Calculated properties

## tetragonal Hf₂ZrGeO₈ (I4̄2m, tetragonal)
r2SCAN results
density of states effective mass for electrons: 9.8 mₑ
effective density of states in the conduction band at 300 K: 7.7e+20 cm⁻³
energy separation to the next conduction band: 0.25 eV
effective mass of holes: 2.7 mₑ
hole density-of-states effective mass: 4.1 mₑ
effective valence band density of states (300 K): 2.1e+20 cm⁻³

## tetragonal BaGe₂P₂ (P4₂mc, tetragonal)
r2SCAN results
hydrostatic pressure coefficient of the energy gap: -3.2 meV/GPa
calculated change in band gap per unit volumetric strain: 0.17 eV
calculated volume deformation potential of the minimum direct band gap: 2.12 eV
bulk modulus: 53.8 GPa

## orthorhombic BaSr₂H₆ (Immm, orthorhombic)
r2SCAN shifted to the HSE06 gap results
calculated onset–gap separation (E_onset − E_gap): 1.58 eV
direct absorption edge (α = 10 μm⁻¹): 3.96 eV
direct absorption coefficient at 589 nm: 0.00 per μm
theoretical maximum power conversion efficiency of a 0.5 μm thick solar cell from direct absorption: 1.0 %

## cubic zinc telluride (F4̄3m, cubic), Li_Zn center, growth conditions giving the lowest defect formation energy
r2SCAN+rVV10 with HSE06 band edges results
formation energy E_f of the defect with charge 0 for a Fermi level at the top of the valence band: 0.90 eV
formation energy E_f of the defect with charge -1 for a Fermi level at the top of the valence band: 0.97 eV

## ScNb₀.₅Ta₀.₅O₄ (P2/c, monoclinic), random substitutional alloy
HSE06 results
calculated band gap with SOC: 5.29 eV
calculated bowing constant of the band gap: 0.80 eV

## trigonal TlGeTe₃ (P3̄1m, trigonal)
rev-vdW-DF2 results
E_form: -0.03 eV atom⁻¹

## cubic TaFe₄Au (F4̄3m, cubic)
EAM (force field) results
longitudinal wave velocity of the polycrystalline aggregate: 4.988 km/s
aggregate shear-wave velocity V_S: 2.572 km/s
elastic Debye temperature θ_D: 363.5 K

## Sc3Mg2Ag3 (Immm)
r2SCAN results
nearest-neighbour Mg–Ag distance: 2.82 Å
nearest-neighbour Sc–Ag distance: 2.92 Å